Computed values

Cs<sub>2</sub>TeSe<sub>2</sub> (#44) by r²SCAN+rVV10 => E<sub>form</sub> -1.02 eV/atom
CrSbS (#198) by DFT-r2SCAN => computed electronic band gap 0.88 eV